r2SCAN+rVV10 predicts that RuB2 (Pnma) has a net magnetic moment μ of 0.0 Bohr magnetons per atom.
DFT-r2SCAN predicts that HfN$_3$NaZr (#12) has a volume per atom of 12 Å^3/atom.
GW (G₀W₀@PBE) gives zinc-blende SiGe (F-43m) (-0.5% biaxial strain in the (001) plane) a theoretical VBM–CBM gap of 1.0 eV. Measurements on Si0.5Ge0.5 (alloy, amorphous) find an optical gap of 1.45 eV (film, hydrogenated a-Si,Ge:H, about 50 at.% Ge, glow discharge, Tauc plot).
DFT-PBEsol gives C$_3$Hf$_2$Nb$_2$ (#139) (with the lattice vectors of Nb$_2$W$_2$C$_3$) a basal-plane ρ$_e$-ph at 300 K of 44.22 μΩ·cm, a phonon-induced electrical resistivity in the c direction at 300 K of 33.62 μΩ·cm, an electron-phonon coupling constant λ of 0.778 and a mean free path l$_e$ of conduction electrons at 300 K of 3.651 nm.